Simulation summary

yttrium aluminum nitride (YAl7N8) (Cm), substitutional magnesium impurity at the yttrium site by HSE (remark: further charges may be stable) → trap level Et − Ev (0/-1) 0.62 eV, trap depth Ec − Et (0/-1) 3.91 eV
barium platinum hydride (Ba2PtH6) (Cmce) by r²SCAN → Bader volume averaged over Ba sites 26.0 Å^3, Bader volume averaged over Pt sites 23.8 Å^3, Bader volume averaged over H sites 9.1 Å^3